Li2RaGeSe4 (I-42m, No. 121), ε_[100] = -1.6%, uniaxial / DD-r2SCANH / calculated minimum vertical band gap: 2.940 eV
B1 sodium fluoride, ε_biax = +1.5% in the (111) plane / HLE17 / calculated minimum vertical band gap: 8.354 eV [expt.: unstrained NaF (NaCl structure, Fm-3m): band gap = 11.6 eV]
Ga3NP2 (Imm2, No. 44), ε_biax = +1.6% in the (001) plane / DFT-PBEsol / calculated minimum vertical band gap: 0.315 eV
CdZnSi2SbP3 (P1), at 2 GPa / RS-DDH / calculated minimum vertical band gap: 1.450 eV